Computed values

Q: What does MACE-MPA-0 (machine-learned potential) give for VSiO4 (space group I4_1md)?
A: The frequency of the lowest Γ-point optical mode (negative values denote imaginary frequencies) is 170.2 cm^-1.

Q: What does r2SCAN give for KNa2BeF5 (potassium sodium beryllium fluoride) (space group I4/mcm)?
A: The D_calc is 2.87 g cm⁻³, the E_compound − E_competing phases is 26 meV/atom and the cohesive energy (E_coh) is 4.43 eV per atom.

Task: estimate the r2SCAN+U+rVV10 result for Ac2NiReO6 (actinium nickel rhenium oxide) (space group R-3).
Answer: site magnetic moment (max.) 1.69 Bohr magnetons, μ_0M 0.00 T and magnetic energy difference ΔE = E_other − E_FM (lowest-energy other order) -7 meV per magnetic atom

Task: estimate the G0W0 with the Bethe-Salpeter equation (from r2SCAN) result for BeSiO3 (space group Aem2).
Answer: lowest direct excitonic transition energy from G₀W₀ and the Bethe–Salpeter equation 8.49 eV and computed E_b of the optical-gap exciton 0.98 eV